Simulation summary

According to HSE06+D3, GeSe₂ (germanium diselenide) (space group I4₁/a) has a volume of the conventional unit cell (Z = 8) of 652.6 Å³.
According to DFT (PBEsol), PbMgSSe (space group R3m) has a volume of the conventional unit cell (hexagonal axes) of 274.6 Å³ and a number of formula units Z of 3.
At the PBE+D3(BJ) level, Sn₄S₅Te₂Se (space group Pm) shows a volume of the conventional unit cell of 302.7 Å³ and a number of formula units Z of 1.
According to r2SCAN meta-GGA, Y₂MgZn₄Al₃ (space group P-4m2) has a volume of the conventional unit cell (10 atoms) of 189.3 Å³.
According to r2SCAN meta-GGA, La₃CoSb₄Te₂ (space group P4/nmm) has a volume of the conventional unit cell (Z = 2) of 577.2 Å³.
At the r2SCAN meta-GGA level, SrSc₄Mg₅ (space group P4/mmm) shows a volume of the conventional unit cell (Z = 1) of 255.8 Å³.
At the r2SCAN meta-GGA level, NbNO (space group C2/m) shows a volume of the conventional unit cell of 324.6 Å³ and a number of atoms in the cell of 24.
At the rVV10 level, rhombohedral BiI3 (space group R-3) shows a volume of the conventional unit cell (hexagonal axes, Z = 6) of 1040 Å³.
At the r2SCAN+rVV10 level, ReGa3 (space group P42/mnm) shows a volume of the conventional unit cell of 291.7 Å³ and a number of formula units Z of 4.
According to DFT (PBEsol), TaMnCoAl (space group F-43m) has a volume of the conventional unit cell of 202.7 Å³, a number of atoms in the cell of 16 and a volume per atom of 12.67 Å³.
At the DFT-LDA level, TiNi2Sn (space group Fm-3m) shows a volume of the conventional unit cell (16 atoms) of 213.0 Å³.
According to PBEsol+U, LiBa₂CuO₄ (space group P4/mmm) has a volume of the conventional unit cell (8 atoms) of 118.6 Å³.
According to r2SCAN+rVV10, Cs₂PbCl₆ (cesium hexachloroplumbate(IV)) (space group Fm-3m) has a volume of the conventional unit cell (36 atoms) of 1113 Å³ and a volume per atom of 30.92 Å³.
According to DFT (PBEsol), ZnMnAs (space group P4/nmm) has a volume of the conventional unit cell (6 atoms) of 98.35 Å³ and a volume per atom of 16.39 Å³.
According to rVV10, Ge₂P₂Te₅ (space group P-3m1) has a volume of the conventional unit cell of 249.0 Å³ and a number of formula units Z of 1.
According to r2SCAN+rVV10, GeMoO₅ (space group P-1) has a volume of the conventional unit cell of 744.8 Å³ and a number of formula units Z of 10.
According to r2SCAN meta-GGA, Sr₂Cu₃InGe₄ (space group P-4m2) has a volume of the conventional unit cell (Z = 1) of 197.5 Å³ and a volume per atom of 19.75 Å³.
At the r2SCAN meta-GGA level, Ti8Ga4CN3 (space group P-3m1) shows a volume of the conventional unit cell of 209.1 Å³ and a number of atoms in the cell of 16.
According to r2SCAN meta-GGA, KLiLaTaO5 (space group P4/nmm) has a volume of the conventional unit cell (18 atoms) of 257.2 Å³.
According to PET-OMat-S (machine-learned potential), Sn₄PbSi₃ (space group Pmm2) has a volume of the conventional unit cell (8 atoms) of 244.6 Å³.
According to r2SCAN meta-GGA, Fe₄Zn₉ (space group I-43m) has a volume of the conventional unit cell (Z = 4) of 700.4 Å³.
At the DFT (PBE) level, Zr₂Nb₃CN₄ (space group Immm) shows a volume of the conventional unit cell of 229.2 Å³ and a number of atoms in the cell of 20.
At the MACE-MPA-0 (machine-learned potential) level, TaNbP2 (space group Pc) shows a volume of the conventional unit cell of 124.0 Å³ and a number of atoms in the cell of 8.
At the HSE06+D3 level, cinnabar CdTe (space group P3121) shows a volume of the conventional unit cell of 178.0 Å³ and a number of formula units Z of 3.
At the r2SCAN+rVV10 level, Sb₁₆Te₃ (space group R-3m) shows a volume of the conventional unit cell (hexagonal axes) of 1786 Å³ and a number of formula units Z of 3.
At the MACE-MPA-0 (machine-learned potential) level, Sc₃Co₂Ge₃ (space group Cmcm) shows a volume of the conventional unit cell (32 atoms) of 524.6 Å³ and a volume per atom of 16.39 Å³.
According to r2SCAN meta-GGA, CsTlSc₂S₄ (space group P-6m2) has a volume of the conventional unit cell of 196.2 Å³ and a number of atoms in the cell of 8.
At the r2SCAN+D4 level, MgZn₃O₄ (space group I4/mmm) shows a volume of the conventional unit cell of 152.6 Å³, a number of formula units Z of 2 and a volume per atom of 9.537 Å³.
At the r2SCAN meta-GGA level, YScCuZn (space group F-43m) shows a volume of the conventional unit cell of 316.2 Å³ and a number of atoms in the cell of 16.
According to SOGGA, Li3PTe2Se2 (space group Pc) has a volume of the conventional unit cell (Z = 2) of 401.2 Å³ and a volume per atom of 25.08 Å³.
At the GAM level, Ta₂GaC MAX phase shows a volume of the conventional unit cell of 112.2 Å³, a number of atoms in the cell of 8 and a volume per atom of 14.02 Å³.
According to SCAN+rVV10, NbSi₂O₆ (space group P-31m) has a volume of the conventional unit cell (Z = 1) of 81.71 Å³ and a volume per atom of 9.079 Å³.